Computed values

Compound, Symmetry, Theory, Result
ScPd2Ag, P4/mmm, PET-OMat-S (machine-learned potential), "elastic tensor component C44 67.90 GPa; νH 0.322; vL (polycrystal) 4.628 km/s; speed of sound (shear waves, polycrystal) 2.374 km/s; ΘD (elastic) 309.9 K"
Ga2AlB2P5, R3m, PET-MAD-S 1.6 (machine-learned potential), "elastic tensor component C44 63.53 GPa; νH 0.225; estimated Vickers hardness (empirical correlation) 10.74 GPa; vL (polycrystal) 7.664 km/s; speed of sound (shear waves, polycrystal) 4.565 km/s; ΘD (elastic) 588.7 K"
Ba2BO3Cl, P-3m1, HISS+SOC, "elastic tensor component C44 15.66 GPa; maximum zone-centre vibrational frequency of the computational cell 1273 cm⁻¹; νH 0.305; vL (polycrystal) 4.431 km/s; speed of sound (shear waves, polycrystal) 2.348 km/s; ΘD (elastic) 288.8 K"
ZrAuCu, P-6m2, EAM (force field), "elastic tensor component C44 18.98 GPa; νH 0.403; vL (polycrystal) 3.733 km/s; speed of sound (shear waves, polycrystal) 1.506 km/s; ΘD (elastic) 194.8 K"